Computed values

CsCo2F6 (I41/amd) / r²SCAN / slowest magnon speed 5.5 km/s